crystal, symmetry, method, result
Tc2PbO3F6, No. 164, r²SCAN, energy above hull 4 meV/atom; cohesive energy 4.59 eV/atom; states at Fermi level 0.21 per eV per atom; unenhanced Sommerfeld coefficient 5.9 mJ/(mol K²); density 4.56 g/cm³; formation energy with spin-orbit coupling -2.130 eV/atom
Cu9Sc2Ca, No. 166, r²SCAN, energy above hull 22 meV/atom; cohesive energy 3.94 eV/atom; states at Fermi level 0.64 per eV per atom; unenhanced Sommerfeld coefficient 18.2 mJ/(mol K²); density 6.62 g/cm³
Mn2Pd3Sb, P-3m1, r²SCAN, energy above hull 48 meV/atom; cohesive energy 4.01 eV/atom; states at Fermi level 0.37 per eV per atom; unenhanced Sommerfeld coefficient 5.22 mJ/(mol K²); density 9.46 g/cm³; formation energy with spin-orbit coupling -0.451 eV/atom
BaSr3Au4, Im-3m, r²SCAN, energy above hull 58 meV/atom; cohesive energy 3.39 eV/atom; states at Fermi level 0.69 per eV per atom; unenhanced Sommerfeld coefficient 12.96 mJ/(mol K²); density 8.62 g/cm³; formation energy with spin-orbit coupling -0.744 eV/atom
Zr4Hf2Sc, No. 166, r²SCAN, energy above hull 49 meV/atom; cohesive energy 5.62 eV/atom; states at Fermi level 0.89 per eV per atom; unenhanced Sommerfeld coefficient 14.63 mJ/(mol K²); density 7.79 g/cm³; formation energy with spin-orbit coupling 0.021 eV/atom
Sr3Pd2Zn3, Cmcm, r²SCAN, energy above hull 3 meV/atom; cohesive energy 2.73 eV/atom; states at Fermi level 0.50 per eV per atom; unenhanced Sommerfeld coefficient 9.52 mJ/(mol K²); density 5.60 g/cm³
BeAu3Sr, No. 129, r²SCAN, energy above hull 8 meV/atom; cohesive energy 3.70 eV/atom; states at Fermi level 0.31 per eV per atom; unenhanced Sommerfeld coefficient 3.65 mJ/(mol K²); density 11.4 g/cm³; formation energy with spin-orbit coupling -0.523 eV/atom
Y8Ge3PSe3, R-3m, r²SCAN+rVV10, energy above hull 77 meV/atom; cohesive energy 5.45 eV/atom; states at Fermi level 0.30 per eV per atom; unenhanced Sommerfeld coefficient 10.5 mJ/(mol K²); density 5.15 g/cm³
Pd9Co2Cr, No. 123, r²SCAN, energy above hull 33 meV/atom; cohesive energy 4.19 eV/atom; states at Fermi level 1.20 per eV per atom; unenhanced Sommerfeld coefficient 33.8 mJ/(mol K²); density 10.82 g/cm³
RbCu4P2, R-3m, r²SCAN, energy above hull 3 meV/atom; cohesive energy 3.55 eV/atom; states at Fermi level 0.23 per eV per atom; unenhanced Sommerfeld coefficient 3.78 mJ/(mol K²); density 5.53 g/cm³
MnCaSr2O6, No. 6, r²SCAN+U, energy above hull 134 meV/atom; states at Fermi level 0.43 per eV per atom; unenhanced Sommerfeld coefficient 10.2 mJ/(mol K²); density 4.54 g/cm³
Rh2Dy5O12, No. 12, r²SCAN, energy above hull 0.0 meV/atom; states at Fermi level 0.25 per eV per atom; unenhanced Sommerfeld coefficient 11.2 mJ/(mol K²); density 8.12 g/cm³; net moment without 4f moments 3 μB per formula unit